DFT results

crystal; space group; method; result
Mo2Ge; I4/mcm; DFT-PBEsol; "unit cell volume (12 atoms) 180.6 Å³; volume per atom 15.05 Å³"
V3NbN4; P4/mmm; DFT-PBEsol; "unit-cell volume 72.56 Å³; number of atoms in the cell 8"
Y2AlC; R-3m; DFT-HSE06; "conventional cell volume (hexagonal axes) 264.0 Å³; number of atoms in the cell 12"
InGa2Sb3; I-4m2; DFT (LDA); "cell volume 356.6 Å³; number of atoms in the cell 12"
InPS4; I-4; DFT-r2SCAN; "unit cell volume 300.4 Å³; number of atoms in the cell 12"
MnAu2; I4/mmm; DFT-PBE; "cell volume V 101.3 Å³; number of atoms in the cell 6"
Au2Sn; I4/mmm; DFT-r2SCAN; cell volume (6 atoms) 120.6 Å³
SrCa2TeSe2; Cm; DFT-HSE06; cell volume V (24 atoms) 715.8 Å³
ferric orthophosphate; Cc; DFT-PBE; volume of the conventional unit cell (24 atoms) 428.6 Å³
SrY2Al2O7; I4/mmm; DFT-r2SCAN; "unit cell volume (24 atoms) 265.9 Å³; volume per atom 11.08 Å³"
IrAgNi2Al4; R-3m; DFT-PBEsol; "unit cell volume (hexagonal axes) 317.0 Å³; number of formula units Z 3"
lead(II) metasilicate; Amm2; PET-MAD-S 1.6+D3(BJ) (machine-learned potential); volume of the conventional unit cell (Z = 2) 125.8 Å³
Sn4Ge2S3Te3; P2/m; DFT-r2SCAN; "unit cell volume 328.1 Å³; number of formula units Z 1; volume per atom 27.34 Å³"
Zn3Au4Sn; Im-3m; DFT-r2SCAN; "volume of the conventional unit cell (Z = 2) 272.8 Å³; volume per atom 17.05 Å³"
InGaNAs; R3m; PET-OMat-S (machine-learned potential); volume of the unit cell (hexagonal axes, Z = 3) 234.1 Å³
Al3As2Sb; Imm2; MACE-MPA-0 (machine-learned potential); cell volume V (Z = 2) 302.4 Å³
In4N2PAs; Aem2; PET-MAD-S 1.6 (machine-learned potential); "volume of the conventional unit cell (32 atoms) 657.2 Å³; volume per atom 20.54 Å³"
TiNbRu4Rh2Al4; C2/m; MACE-MPA-0 (machine-learned potential); "unit cell volume 341.2 Å³; number of atoms in the cell 24; volume per atom 14.22 Å³"
bcc nickel; -; MACE-MPA-0 (machine-learned potential); unit cell volume (2 atoms) 21.82 Å³
Be2CdZn2S5; R3m; r²SCAN+D4; "cell volume V (hexagonal axes, 30 atoms) 549.0 Å³; volume per atom 18.30 Å³"
Li14Cd4O9; C2/m; DFT-HSE06; volume of the unit cell (Z = 2) 583.2 Å³
RuAu3; Pm-3m; BEEF-vdW; "unit cell volume (4 atoms) 69.83 Å³; volume per atom 17.46 Å³"
HgPb2TeO6; Fm-3m; DFT-PBE; "volume of the unit cell (40 atoms) 600.5 Å³; volume per atom 15.01 Å³"
Mo5RuAgAl; Pmm2; PET-OMat-S (machine-learned potential); "volume of the unit cell 123.6 Å³; number of formula units Z 1"
In4GaAs5; I-4; DFT-HSE06; "conventional cell volume 544.5 Å³; number of formula units Z 2"
antifluorite disodium selenide; -; AM05; "conventional cell volume 320.5 Å³; number of formula units Z 4"
Ru4RhPdAg6Zn3Ge2Si; P4mm; DFT-r2SCAN; "volume of the conventional unit cell 264.4 Å³; number of atoms in the cell 18"
Cs2TlTaSe4; I-42m; DFT-r2SCAN; "unit cell volume (16 atoms) 604.8 Å³; volume per atom 37.80 Å³"
Al4P2AsSb; Pm; GFN1-xTB (tight binding); "volume of the unit cell 177.6 Å³; number of atoms in the cell 8"
BaLaAlO4; P212121; DFT-r2SCAN; "cell volume (28 atoms) 418.6 Å³; volume per atom 14.95 Å³"
CuAgIn2Sb2S8; Imm2; BEEF-vdW; "unit-cell volume 651.0 Å³; number of formula units Z 2; volume per atom 23.25 Å³"
3C-carborundum; -; DFT-PBE; "unit cell volume 83.99 Å³; number of formula units Z 4"